KHF2 (potassium hydrogen fluoride) in P63/mmc by hybrid DFT (HSE06) (remark: doubtful: two programs disagree under PBEsol) → elastic stiffness c33 46.81 GPa, VRH Poisson's ratio 0.385, speed of sound (shear waves, polycrystal) 1.728 km s⁻¹, ΘD (elastic) 224.2 K